Computed values

| compound | space group | functional | result |
|---|---|---|---|
| Ag₅Sn intermetallic | P6̄2m | r2SCAN+rVV10 | conventional cell volume 107.2 Å³; number of atoms in the cell 6 |
| BiCa₂IO₆ | R3 | DFT-PBEsol | conventional cell volume (hexagonal axes, 30 atoms) 460.3 Å³ |
| KScRu2O6 | Imm2 | SevenNet-l3i5 (machine-learned potential) | conventional cell volume (20 atoms) 235.6 Å³ |
| BaMn2Ge2 | I4/mmm | r2SCAN+rVV10 | conventional cell volume 215.7 Å³; number of atoms in the cell 10 |
| zinc aluminate spinel | Fd3̄m | DFT-HSE06 | conventional cell volume 528.1 Å³; number of formula units Z 8 |
| rubidium lead chloride RbPb₂Cl₅ | P2₁/c | optB86b-vdW | conventional cell volume 892.5 Å³; number of formula units Z 4 |
| dinickel silicide | P4/nmm | MACE-MPA-0 (machine-learned potential) | conventional cell volume (Z = 2) 69.09 Å³ |
| RuAsP | P2/m | r2SCAN+rVV10 | conventional cell volume (6 atoms) 93.66 Å³ |